Computed values

[r²SCAN] CuPt2Mo (Pmmm): magnitude of ms(Mo) with SOC = 0.38 μ_B
[r²SCAN] AuCoY3 (C2/m): magnitude of ms(Co) with SOC = 0.96 μ_B
[r²SCAN] OsPa3Cs2O12 (R-3m): magnitude of ms(Os) with SOC = 0.37 μ_B, total spin moment M_spin with spin–orbit coupling (SOC) = 0.91 μB per formula unit
[r2SCAN+U+rVV10] TiPaI6 (P-31m): magnitude of ms(Pa) with SOC = 1.03 μ_B, magnitude of ms(Ti) with SOC = 1.60 μ_B